Within LDA, WSe2 [R-3m] is found to have a unit cell volume (hexagonal axes) of 346.7 Å³ and a number of atoms in the cell of 18.
Within r²SCAN, V2IrB2 [#58] is found to have a unit cell volume (Z = 4) of 202.4 Å³ and a volume per atom of 10.12 Å³.